Formula	Symmetry	System	Method	Computed band-gap energy [eV]	experiment
(100) CaNiPN surface	P4/nmm, tetragonal	5.4-Å-thick slab	r2SCAN+rVV10	0.00	-
In₂Te	P3̄m1, trigonal	-	hybrid DFT (HSE06)	0.00	-
kesterite Cu₂ZnSnSe₄	-	under biaxial strain of +0.75% in the (110) plane	hybrid DFT (HSE06)	0.76	unstrained Cu2ZnSnSe4 (I-4): band gap 1.05 eV (single crystal, electrolyte electroreflectance)
VOF₃	P4₁, tetragonal	-	hybrid DFT (HSE06)	5.14	-
Zn₂Hf₇O₁₆	R3̄, rhombohedral	-	hybrid DFT (HSE06)	4.88	-
(001) HfTiCu surface	P4/nmm, tetragonal	10.6-Å-thick slab	PBEsol+SOC	0.00	-
Cd3Zn3SeTe5	P3m1	+2% uniaxial strain along [0001]	hybrid DFT (HSE06)	1.09	-
InGa4As2N2Sb	Cm	-	HSE12	0.00	-
InGa₂N₃	Cm, monoclinic	-	hybrid DFT (HSE06)	1.92	-
Ta₅Cr₃	P4/mmm, tetragonal	in the unit cell of Ta₅Mo₃	HISS	0.00	-
β-Ga₂Se₃	Cc, monoclinic	shear strain of +5.4% between the [100] and [010] directions	DFT-LDA	0.96	unstrained Ga2Se3 (β, Cc): band gap 1.98 eV (300 K, electrical)
W2Mo	Cmcm	+2.4% biaxial strain in the (001) plane	TM	0.00	-